Computed values

Formula; Space group; Theory; Remark; Result
tetragonal AgNaCl2; P4/mmm, No. 123; HSE06+D3; -; magnetic moment per formula unit 0.00 μB
TlIn9Sn2; P6/mmm; r²SCAN+rVV10; -; total spin moment per formula unit 0.00 μB
rhombohedral InCdAsS; R3m, No. 160; r²SCAN+rVV10; -; total magnetic moment 0.00 μB/formula unit
trigonal CdHgS2; P3m1, No. 156; r²SCAN+rVV10; -; net magnetic moment per formula unit 0.00 μB
SmOBr; P4/nmm; PBEsol; other calculations of this phase find no net moment; magnetic moment 5.00 μB per formula unit
Rb3Na2Lu5O10; P-1; r²SCAN; -; total magnetic moment 0.00 μB/formula unit
monoclinic GaPdY2; P21/m, No. 11; r²SCAN; -; net moment 0.00 μB/formula unit
tetragonal CoIr2Mn; P4/mmm, No. 123; PBEsol+SOC; -; magnetic moment per formula unit 1.91 μB